Calculated properties

1. CuNa2As (Cmcm): HSE06 + SOC 600 K thermoelectric power (TEP) without doping -436 uV/K, 900 K thermoelectric power (TEP) without doping -349 uV/K
2. CoSbS (Pbca): r2SCAN + SOC (remark: The undoped crystal's own electrons and holes change the coefficient by 10 μV/K or more up to 10¹⁹ per cm³ at 600 K and up to 10²⁰ at 900 K, and the second set's often at heavier doping and lower temperature too. Those values, of which some even have their sign reversed, hang on the gap, and on giving electrons and holes the same relaxation time. r2SCAN usually makes a gap too narrow. HSE06 gives these bands a gap of 1.32 eV) 300 K thermoelectric power (TEP) without doping 188 uV/K, 600 K thermoelectric power (TEP) without doping -7 uV/K, 900 K thermoelectric power (TEP) without doping -50 uV/K
3. BaAg2SiSe4 (I-42m): HSE06 + SOC Seebeck coefficient along a at zero doping and T = 600 K -407 uV/K, Seebeck coefficient along a at zero doping and T = 900 K -285 uV/K, Seebeck tensor component Scc at 600 K without doping -431 uV/K, Seebeck tensor component Scc at 900 K without doping -292 uV/K
4. HfTi2Pd4As4 (Pm): HSE06 + SOC 300 K thermoelectric power (TEP) without doping 3 uV/K, 600 K thermoelectric power (TEP) without doping 4 uV/K, 900 K thermoelectric power (TEP) without doping 10 uV/K
5. Pt3Sc2Si2 (Pbam): r2SCAN + SOC (remark: The undoped crystal's own electrons and holes change the coefficient by 10 μV/K or more up to 10²¹ per cm³ at 300 K, up to 10²¹ at 600 K and up to 10²¹ at 900 K, and the second set's often at heavier doping and lower temperature too. Those values hang on the overlap, and on giving electrons and holes the same relaxation time. HSE06 gives these bands no gap) Seebeck coefficient along a at zero doping and T = 300 K -15 uV/K, Seebeck coefficient along a at zero doping and T = 600 K -36 uV/K, Seebeck coefficient along a at zero doping and T = 900 K -43 uV/K, Seebeck coefficient Sb of the undoped material at room temperature 24 uV/K, Seebeck coefficient Sb of the undoped material at 600 K 37 uV/K, Seebeck coefficient Sb of the undoped material at 900 K 43 uV/K
6. Al3AgAs2Se2 (P-4m2): r2SCAN + SOC Seebeck coefficient along a at zero doping and T = 900 K -606 uV/K, Seebeck tensor component Scc at 900 K without doping -793 uV/K
7. AgY3O6 (P-1): r2SCAN + SOC (remark: The undoped crystal's own electrons and holes change the coefficient by 10 μV/K or more up to 10¹⁸ per cm³ at 900 K, and the second set's often at heavier doping and lower temperature too. Those values hang on the gap, and on giving electrons and holes the same relaxation time. r2SCAN usually makes a gap too narrow. HSE06 gives these bands a gap of 2.47 eV) 900 K thermoelectric power (TEP) without doping -16 uV/K
8. ordered HgSe0.8S0.2 (R3m): r2SCAN + SOC (remark: The undoped crystal's own electrons and holes change the coefficient by 10 μV/K or more up to 10¹⁹ per cm³ at 300 K, up to 10²⁰ at 600 K and up to 10²⁰ at 900 K, and the second set's often at heavier doping and lower temperature too. Those values, of which some even have their sign reversed, hang on the overlap, and on giving electrons and holes the same relaxation time. r2SCAN can close a real gap) Seebeck coefficient along a at zero doping and T = 300 K -50 uV/K, Seebeck coefficient along a at zero doping and T = 600 K -52 uV/K, Seebeck coefficient along a at zero doping and T = 900 K -47 uV/K, Seebeck tensor component Scc at room temperature without doping -124 uV/K, Seebeck tensor component Scc at 600 K without doping -110 uV/K, Seebeck tensor component Scc at 900 K without doping -93 uV/K